- tetragonal Au2Nb3 (I4/mmm): r2SCAN average linear thermal expansion coefficient at 1000 K 9.2 10⁻⁶/K, average linear thermal expansion coefficient at 1300 K 9.3 10⁻⁶/K
- MnP-type PdSi: r2SCAN average linear thermal expansion coefficient at 100 K 5.7 10⁻⁶/K, average linear thermal expansion coefficient at 200 K 8.9 10⁻⁶/K, average linear thermal expansion coefficient at 300 K 10.0 10⁻⁶/K, average linear thermal expansion coefficient at 400 K 10.4 10⁻⁶/K, average linear thermal expansion coefficient at 500 K 10.6 10⁻⁶/K, average linear thermal expansion coefficient at 700 K 10.8 10⁻⁶/K [experiment: linear thermal expansion coefficient = 16 10⁻⁶/K]